Calculations on SrGa (Cmcm) with r2SCAN yield a resistivity times mean free path along worst axis of 29.2 ×10⁻¹⁶ Ω m². With r2SCAN, we obtain for VMoP (Pnma) a resistivity times mean free path along worst axis of 16.4 ×10⁻¹⁶ Ω m². With r2SCAN, we obtain for Mg₆Pd₅Bi (Immm) a resistivity times mean free path along worst axis of 16.4 ×10⁻¹⁶ Ω m². With r2SCAN, we obtain for BaAuSn (Imm2) a resistivity times mean free path along worst axis of 69.8 ×10⁻¹⁶ Ω m². With r2SCAN, we obtain for FeSn (iron monostannide) (Pmma) a resistivity times mean free path along worst axis of 17.5 ×10⁻¹⁶ Ω m² and a spin polarisation of current of 57 %. With r2SCAN, we obtain for Ba₄AuGa (C2/c) a resistivity times mean free path along worst axis of 64.4 ×10⁻¹⁶ Ω m² and a spin polarisation of current of -1 %. Calculations on ScNi3Ge2 (P6/mmm) with r2SCAN yield a resistivity times mean free path along worst axis of 17.9 ×10⁻¹⁶ Ω m² and a spin polarisation of current of -7 %. With r2SCAN, we obtain for CaSi₂ (calcium disilicide) (P6₃mc) a resistivity times mean free path along worst axis of 74.2 ×10⁻¹⁶ Ω m². With r2SCAN, we obtain for YCu₄Al₈Si (I4/mmm) a resistivity times mean free path along worst axis of 33.3 ×10⁻¹⁶ Ω m². With r2SCAN, we obtain for La₂Pt₄CuSn₃ (P-4m2) a resistivity times mean free path along worst axis of 41.6 ×10⁻¹⁶ Ω m². With r2SCAN, we obtain for Ca₂RuPt₃Ge₄ (P-4m2) a resistivity times mean free path along worst axis of 37.3 ×10⁻¹⁶ Ω m². With r2SCAN, we obtain for ordered Pt₃In₀.₅Ga₀.₅ (P4/mmm) a resistivity times mean free path along worst axis of 11.5 ×10⁻¹⁶ Ω m². Calculations on ZrTaSn (P4/nmm) with r2SCAN yield a resistivity times mean free path along worst axis of 30.1 ×10⁻¹⁶ Ω m². Calculations on V₂Pd₉Al (P4/mmm) with r2SCAN yield a resistivity times mean free path along worst axis of 46.6 ×10⁻¹⁶ Ω m². With r2SCAN, we obtain for Y2Ru2Al (C2/c) a resistivity times mean free path along worst axis of 25.6 ×10⁻¹⁶ Ω m². With r2SCAN, we obtain for Sr₂Pd₅P₂ (P4/mmm) a resistivity times mean free path along worst axis of 24.4 ×10⁻¹⁶ Ω m².